Calculated properties

compound; space group; theory; result
ZrTi₂V₆Mn₃; Immm, no. 71; mBEEF; "unit cell volume 325.8 Å³; number of atoms in the cell 24; volume per atom 13.57 Å³"
Ba₆MgAu; I4/mmm, no. 139; DFT (PBEsol); "unit cell volume 731.4 Å³; number of atoms in the cell 16"
GeSi₂N₄; Cc, no. 9; PET-MAD-S 1.6+D3(BJ) (machine-learned potential); "unit cell volume 280.0 Å³; number of atoms in the cell 28"
LiNCO; R3m, no. 160; DFT (PBEsol); unit cell volume (hexagonal axes, Z = 3) 128.3 Å³
Sr7O(AsO4)4; R-3m; r2SCAN meta-GGA; unit cell volume (hexagonal axes, 84 atoms) 1328 Å³
NiAs-type CrSb; -; r2SCAN meta-GGA; unit cell volume (4 atoms) 83.44 Å³
AgNbO₃; R3c, no. 161; r2SCANh; "unit cell volume (hexagonal axes) 366.0 Å³; number of atoms in the cell 30; volume per atom 12.20 Å³"
α-cristobalite SiO₂; P4₃2₁2, no. 96; Tersoff (force field); "unit cell volume 183.7 Å³; number of atoms in the cell 12"
ZnNiN; P4/mmm, no. 123; MACE-MPA-0 (machine-learned potential); "unit cell volume 34.27 Å³; number of atoms in the cell 3"
Pb₂MgF₆; P3m1, no. 156; r2SCAN+rVV10; "unit cell volume 120.1 Å³; number of atoms in the cell 9; volume per atom 13.34 Å³"
CaMg₂N₂; P3̄m1, no. 164; r2SCAN meta-GGA; unit cell volume (Z = 1) 65.36 Å³
Ag₂SnTe₂; P3̄m1, no. 164; r2SCAN+rVV10; unit cell volume (10 atoms) 272.3 Å³
WMo2Cr; F-43m; r2SCAN meta-GGA; "unit cell volume 235.0 Å³; number of atoms in the cell 16"
MoRuHg; I4mm, no. 107; OFR2; unit cell volume (6 atoms) 99.15 Å³
K4ZnP2; R-3m; LAK; "unit cell volume (hexagonal axes) 715.5 Å³; number of formula units Z 3"
TlBaTaS4; Pnma; r2SCAN+rVV10; "unit cell volume 800.5 Å³; number of atoms in the cell 28"